First-principles data

Compound & Space group & Case & Functional & Linear specific heat coefficient γ [mJ/(mol K²)] \\
\hline
Nb$_{2}$VCu & Ama2 & - & PBEsol+DMFT & 22.504 \\
Ti$_{8}$Mo$_{2}$NiPt & I4/mmm & - & PBEsol+DMFT & 42.79 \\
PdSn & P6$_{3}$/mmc & - & PBEsol+DMFT & 2.552 \\
Ru2Co2Cu & I4mm & - & PBEsol+DMFT & 23.255 \\
Ni$_{2}$CoCuIn$_{2}$ & P3m1 & -1.5% biaxial strain in the (0001) plane & PBEsol+DMFT & 17.532 \\
Sc$_{4}$RhCu$_{2}$Pb & R$\bar{3}$m & - & PBEsol+DMFT & 16.120 \\
Zr$_{2}$WMoS$_{8}$ & Pmm2 & - & PBEsol+DMFT & 15.49 \\
Ni$_{5}$Al & Cmmm & -1.5% uniaxial strain along [001] & PBEsol+DMFT & 44.940 \\
YCo$_{2}$P$_{2}$ (100) surface & P4/nmm & 7.7 Å film & PBEsol+DMFT & 11.095 \\
Ti$_{4}$VIr$_{3}$ & I4/mmm & - & PBEsol+DMFT & 11.488 \\
MoP$_{2}$ (molybdenum diphosphide) & Cmc2$_{1}$ & at 12 GPa & PBEsol+DMFT & 1.341 \\
TaNi$_{2}$Si$_{2}$ & Fmmm & - & PBEsol+DMFT & 4.975 \\